DFT results

With PBE, we obtain for PdRuSi2 (P2_1/m, no. 11) a volume of the conventional unit cell (8 atoms) of 114.1 Å³.